Simulation summary

Task: estimate the r2SCAN meta-GGA result for Ta<sub>7</sub>C<sub>3</sub> (P-3).
Answer: decomposition energy ΔE<sub>d</sub> (compound minus competing phases) 67 meV atom⁻¹ and N(E<sub>F</sub>) 0.50 per eV per atom

Task: estimate the r2SCAN meta-GGA result for the Mössbauer signal from 119Sn nuclei in Y<sub>4</sub>CoSn<sub>8</sub> (Pmm2).
Answer: average Mössbauer isomer shift (IS) referenced to CaSnO<sub>3</sub> or SnO<sub>2</sub> 2.07 mm/s

Q: What does r2SCAN+rVV10 give for Bi2CuHf4S11Cl (P21/m)?
A: The crystal density is 6.06 g/cm3 and the atomisation energy per atom is 5.05 eV/atom.

Q: What does HSE06 hybrid DFT give for calcium metavanadate (C2/m)?
A: The V/N is 15 Å3/atom.